Calculated properties

Formula	Symmetry	Method	Band centre from the Fermi level (filled shells, Se 4p) [eV]
AgGa2Se4	I-4	r2SCAN+rVV10	-2.35